LDA predicts that a sheet of TiS2 (C2/m) (4 layers) has a cleavage energy of 0.37 J/m². r2SCAN+D3(BJ) gives a sheet of Hf2NbSnS8 (P2/m) (1 layer) a cleavage energy of 0.34 J/m². HSE06+D3 gives an ultrathin sheet of MgSn3O4 (C2/m) (1L) a cleavage energy of 0.35 J/m². r2SCAN+D3(BJ) gives a sheet of HfSn4S9Se (Cm) (1 layer) a cleavage energy of 0.29 J/m². rev-vdW-DF2 gives an ultrathin sheet of PbClI (P3m1) (1L) a cleavage energy of 0.18 J/m². rVV10 gives an ultrathin sheet of InSb5Se4Te5 (Cm) (1L) a cleavage energy of 0.40 J/m². PET-MAD-S 1.6+D3(BJ) (machine-learned potential) gives a sheet of WMoS4 (Pc) (1 layer) a cleavage energy of 0.49 J/m². rVV10 gives an ultrathin sheet of Hf3Se4Te2 (C2/m) (1L) a cleavage energy of 0.38 J/m². r2SCAN+D3(BJ) predicts that an ultrathin sheet of SbP (R3m) (1L) has a cleavage energy of 0.50 J/m². SevenNet-l3i5+D3(BJ) (machine-learned potential) predicts that a sheet of ScOCl (Pmmn) (1 layer) has a cleavage energy of 0.22 J/m². rVV10 predicts that an ultrathin sheet of PbMn2Br6 (C2/m) (2-layer-thick film) has a cleavage energy of 0.25 J/m². rVV10 gives an ultrathin sheet of Li2PdBr6 (P-31m) (1L) a cleavage energy of 0.25 J/m².